* Ga3AlN3As in Cm: r²SCAN mean distance from the N site to its 4 nearest neighbours 1.997 Å